Calculated properties

Ta6V2Au in Immm
functional: r²SCAN
calculated density: 15.08 g cm⁻³
mean nearest-neighbour (NN) spacing: 2.768 angstrom
lattice parameter a: 3.371 angstrom
b: 9.456 angstrom
cell length c: 9.569 angstrom
⟨d_NN⟩ (Au site, 14-fold coordination): 3.015 angstrom

TaS2 in P63/mmc
functional: r2SCAN+rVV10
calculated density: 6.36 g cm⁻³
measured: density 6.86 g/cm³ (hexagonal)